DFT results

orthorhombic Cr$_2$N (Pnnm) by PBE => unit cell volume (6 atoms) 58.32 Å³, volume per atom 9.720 Å³
tetragonal Ca$_4$ZnO$_5$ (I4) by r2SCAN => volume of the unit cell 262.7 Å³, number of atoms in the cell 20, volume per atom 13.14 Å³
orthorhombic Y$_3$RhZn (Fmmm) by r2SCAN => unit-cell volume 950.4 Å³, number of atoms in the cell 40
trigonal Ag$_2$CuTi (P3m1) by PET-OMat-S (machine-learned potential) => unit cell volume (4 atoms) 64.80 Å³, volume per atom 16.20 Å³
triclinic GdYF$_6$ (P$\bar{1}$) by r2SCAN => unit cell volume (Z = 2) 219.7 Å³
cubic BaCl2 (Fm-3m) by r2SCAN+rVV10 => cell volume 387.4 Å³, number of formula units Z 4, volume per atom 32.28 Å³
trigonal RbAlSe$_2$O$_8$ (P$\bar{3}$m1) by r2SCAN => volume of the conventional unit cell 190.5 Å³, number of formula units Z 1
orthorhombic Ge$_7$Si (Pmm2) by GFN1-xTB (tight binding) => unit cell volume 192.3 Å³, number of atoms in the cell 8